DFT results

1. Pb₃Sn₂S₄Se (Cm): MACE-MPA-0 (machine-learned potential) unit cell volume (20 atoms) 538.7 Å³
2. Bi3SbTe6 (Pm): PET-MAD-S 1.6+D3(BJ) (machine-learned potential) unit-cell volume 345.1 Å³, number of atoms in the cell 10
3. TaAg₂Cu (P4/mmm): DFT (r2SCAN) unit cell volume 63.45 Å³, number of atoms in the cell 4
4. SnGeSeTe (P4mm): HSE12s (remark: doubtful: the cell's symmetry or starting geometry may have kept it from a lower structure) unit cell volume 112.1 Å³, number of atoms in the cell 4
5. B3 AlP: HSEsol volume of the unit cell (8 atoms) 162.2 Å³
6. SnGe₇ (Pmm2): GFN1-xTB (tight binding) cell volume 201.3 Å³, number of formula units Z 1
7. Au₃CuNi₂Sn₂ (Amm2): PET-OMat-S (machine-learned potential) conventional cell volume 275.3 Å³, number of atoms in the cell 16, volume per atom 17.21 Å³
8. Be₇Cd₈ZnSi₁₆As₃₂ (I-4): r2SCANh unit cell volume (Z = 2) 2740 Å³
9. Mg2PCl (P-6m2): PBE+D4 volume of the unit cell (Z = 1) 92.59 Å³
10. Sc₃RhIn₂ (P4/mmm): DFT (PBEsol) unit cell volume 119.0 Å³, number of atoms in the cell 6
11. lillianite (Pb₃Bi₂S₆): rev-vdW-DF2 cell volume (44 atoms) 1147 Å³
12. Ti2Pd3 (Cmcm): DFT (PBEsol) cell volume (20 atoms) 301.3 Å³, volume per atom 15.07 Å³
13. VF3Cl (Pm-3m): DFT (LDA) (remark: doubtful) volume of the conventional unit cell 57.77 Å³, number of atoms in the cell 5
14. YCuMgO₃ (R3m): DFT (r2SCAN) unit cell volume (hexagonal axes) 252.5 Å³, number of atoms in the cell 18
15. CH₄I (Ama2): r2SCAN+rVV10 unit cell volume (24 atoms) 312.0 Å³, volume per atom 13.00 Å³
16. GeO₂ (C222₁): MACE-MPA-0 (machine-learned potential) unit cell volume 414.9 Å³, number of formula units Z 8
17. Ca₂SnO₄ (Pbam): vdW-DF3-opt1 volume of the conventional unit cell (Z = 2) 181.5 Å³
18. CuAu₈In₇Se₁₆ (P2): DFT (r2SCAN) unit cell volume 903.7 Å³, number of formula units Z 1
19. Ga₃Al₂P₂Sb₃ (R3m): DFT (PBEsol) cell volume V (hexagonal axes) 752.3 Å³, number of formula units Z 3
20. Al4BAs5 (I-4m2): PET-OMAD-S (machine-learned potential) volume of the unit cell (Z = 2) 418.2 Å³, volume per atom 20.91 Å³
21. Mn₃Fe₂Ge₂Si (Cm): DFT (r2SCAN) cell volume 436.8 Å³, number of atoms in the cell 32, volume per atom 13.65 Å³
22. In₂Ga₅As₅Sb₂ (R3m): SevenNet-0 (machine-learned potential) unit cell volume (hexagonal axes, 42 atoms) 1143 Å³
23. BeTe (R-3m): rev-vdW-DF2 volume of the unit cell (hexagonal axes, 12 atoms) 281.6 Å³
24. BaPbSr₂Hf₂S₈ (Amm2): HISS unit cell volume (Z = 2) 730.5 Å³